{"compound": "Ba2Mg17", "space_group": "R-3m, #166", "method": "r2SCAN meta-GGA", "plasma frequency [eV]": 3.3, "root mean square electron velocity on the Fermi surface [×10⁶ m/s]": 0.44, "density of states at the Fermi level for both spins [per eV per atom]": 0.59, "electron–phonon coupling constant λ": 0.36, "transport electron-phonon coupling constant": 0.35, "median phonon energy weighted by α_tr²F(ω)/ω [meV]": 19}
{"compound": "orthorhombic Y3Ge5", "system": "V_{Ge}^{0}, 8a site (0, 0, 0.44), Ge-rich conditions", "method": "r2SCAN meta-GGA", "defect formation energy (no ionic relaxation) [eV]": 0.77}
{"compound": "C19H13BrO3S", "space_group": "P-1", "system": "H vacancy, site 2i at 0.44 0.95 0.29", "method": "r²SCAN+rVV10 with HSE06 band edges", "remark": "further charges may be stable", "(0/−1) charge transition level above the VBM [eV]": 2.35, "(0/−1) charge transition level below the CBM [eV]": 1.17}
{"compound": "YLuTa2O8", "space_group": "C2, #5", "method": "DFT-LDA", "direction-averaged hole mass mh (harmonic mean) [m0]": 1.782}
{"compound": "CrB-type scandium monosilicide(010) surface", "space_group": "Cmcm, #63", "method": "r2SCAN meta-GGA", "vacuum work function [eV]": 2.57}
{"compound": "Rb3Ag2PdBr9", "space_group": "P-3m1, #164", "method": "r²SCAN+rVV10", "Br 4p orbital occupancy per atom": 5.5, "centre of gravity of the occupied Br 4p states with respect to the Fermi energy [eV]": -2.27}
{"compound": "Fe6GaGe", "space_group": "P4/mmm, #123", "method": "r2SCAN meta-GGA", "remark": "metallic, and in good metals electrons carry most of the heat", "electronic thermal conductivity at 300 K from the Wiedemann–Franz law (PBEsol) [W m⁻¹ K⁻¹]": 41, "bulk-to-shear modulus ratio": 2.35, "longitudinal sound velocity [km/s]": 5.54, "transverse elastic wave velocity vt [km/s]": 2.89, "average sound velocity [km/s]": 3.23, "Debye temperature θD [K]": 419, "minimum lattice thermal conductivity [W m⁻¹ K⁻¹]": 1.2}
{"compound": "Mg3CoPd2In3", "space_group": "P-62m, #189", "method": "r2SCAN meta-GGA", "Co-3d N(EF) per eV per Co atom": 0.83, "Pd-4d N(EF) per eV per Pd atom": 0.097, "In-5s N(EF) per eV per In atom": 0.062, "In-5p N(EF) per eV per In atom": 0.34}
{"compound": "CaFe2SnO6", "space_group": "R3, #146", "method": "r²SCAN+U", "mh* (ab plane) [m0]": 6.0, "effective mass of holes in the c direction [m0]": 6.8}
{"compound": "Ni3N (nickel nitride)", "space_group": "P6_322, #182", "system": "+2.4% biaxial strain parallel to (10-10)", "method": "DFT (PBEsol)", "lowest zone-center optical phonon frequency (negative if imaginary) [cm^-1]": 137.7}
{"compound": "Y2Ni4GeP3", "space_group": "P-4m2", "method": "r2SCAN meta-GGA", "average interband ε₂ between 800 and 2500 nm": 27}
{"compound": "Ba2ScMoO6", "space_group": "I4/mmm, #139", "method": "r²SCAN+U", "avg. Bader charge (Ba) [e]": 1.58, "avg. Bader charge (Sc) [e]": 2.09, "avg. Bader charge (Mo) [e]": 2.64, "avg. Bader charge (O) [e]": -1.32}
{"compound": "KAu3SeS", "space_group": "P3m1, #156", "method": "HSE06 hybrid DFT", "theoretical smallest direct band-gap energy Eg,dir [eV]": 2.38, "theoretical SOC-corrected band gap [eV]": 1.54, "theoretical direct band gap with SOC [eV]": 2.13}
{"compound": "BiInTe", "space_group": "P-3m1, #164", "method": "optB86b-vdW", "formation energy from the elements [eV atom⁻¹]": 0.03}
{"compound": "Y2Au4InAl3", "space_group": "P-4m2, #115", "method": "r2SCAN meta-GGA", "remark": "metallic, and in good metals electrons carry most of the heat", "bulk-to-shear modulus ratio": 3.37, "longitudinal sound velocity [km/s]": 3.97, "transverse elastic wave velocity vt [km/s]": 1.83, "average sound velocity [km/s]": 2.06, "Debye temperature θD [K]": 225, "minimum lattice thermal conductivity [W m⁻¹ K⁻¹]": 0.57}
{"compound": "CH3O3PPb", "space_group": "R-3, #148", "method": "r²SCAN+rVV10", "second-order elastic constant C15 [GPa]": -0.8}
{"compound": "K3NdHo2S6", "space_group": "C2/m, #12", "method": "r²SCAN+rVV10", "formation energy from the elements [eV atom⁻¹]": -2.18}
{"compound": "NiCu2GeP4", "space_group": "Pmn21", "method": "r²SCAN+rVV10", "volume [Å³ per atom]": 15.2}
{"compound": "EuOsIrSi2", "space_group": "I-4m2, #119", "method": "r2SCAN meta-GGA", "Eu-5d N(EF) per eV per Eu atom": 0.36, "Eu-4f N(EF) per eV per Eu atom": 1.34, "Os-5d N(EF) per eV per Os atom": 0.53, "Ir-5d N(EF) per eV per Ir atom": 0.27, "Si-3p N(EF) per eV per Si atom": 0.17}
{"compound": "RbNaOs2O8", "space_group": "C2/m", "method": "r2SCAN meta-GGA", "hole mass along the b-axis [m0]": 11}
{"compound": "monolayer PbI2 on Pd(111)", "method": "r²SCAN+rVV10", "remark": "the sheet didn't stay whole", "unrelaxed work of adhesion [J m-2]": 1.18, "interlayer spacing at the contact [Å]": 2.44, "contact work function [eV]": 5.32, "ΔE_vac on adding the sheet [eV]": -0.524}
{"compound": "MoPd4", "space_group": "R-3m", "system": "(10-11) surface, 7.1 Å film", "method": "DFT (PBEsol)", "surface formation energy [J m-2]": 2.18}
{"compound": "Ba3UVS6", "space_group": "R-3c, #167", "method": "HSE06 hybrid DFT", "theoretical smallest direct band-gap energy Eg,dir [eV]": 2.09}
{"compound": "Sr2RhRuO8", "space_group": "P1, #1", "method": "r2SCAN meta-GGA", "second-order elastic constant C44 [GPa]": 44.9, "second-order elastic constant C55 [GPa]": 33.1, "second-order elastic constant C66 [GPa]": 31.8, "second-order elastic constant C14 [GPa]": 5.3, "second-order elastic constant C15 [GPa]": 0.6, "second-order elastic constant C16 [GPa]": 10.9}
{"compound": "La2Pd3Ga4Ge", "space_group": "P-4m2, #115", "method": "r2SCAN meta-GGA", "Ge-4p N(EF) per eV per Ge atom": 0.24}
{"compound": "TaPtZn", "space_group": "P-62m, #189", "method": "r2SCAN meta-GGA", "formation energy from the elements [eV atom⁻¹]": -0.52}
{"compound": "BaMn4Se8", "space_group": "R-3m", "method": "r²SCAN+rVV10", "volume [Å³ per atom]": 27.3}
{"compound": "WMoSeS3", "space_group": "P3m1", "method": "r²SCAN+rVV10", "theoretical direct band gap with SOC [eV]": 0.57}
{"compound": "HfO2", "space_group": "Pca21", "system": "Ti on Hf's site next to a vacancy of Hf", "method": "HSE06 hybrid DFT", "remark": "Ti_Hf–v_Hf can rearrange into a lower defect", "metastable (−2/−3) charge transition level above the VBM [eV]": 2.21, "metastable (−2/−3) charge transition level below the CBM [eV]": 3.87}
{"compound": "Y5Si2B8", "space_group": "P4/mbm, #127", "method": "r2SCAN meta-GGA", "average interband ε₂ between 800 and 2500 nm": 25}
{"compound": "LiRhP", "space_group": "P4/nmm, #129", "method": "r2SCAN meta-GGA", "average interband ε₂ between 800 and 2500 nm": 14}
{"compound": "Ti2Ni2GeSi", "space_group": "R3m, #160", "method": "WC", "formation energy from the elements [eV atom⁻¹]": -0.76}